Calculated properties

Q: What does G₀W₀@r2SCAN, before the exciton give for Sr₃(AsO₄)₂ (R-3m, No. 166)?
A: The calculated E_g (G0W0, no excitonic correction) is 7.32 eV.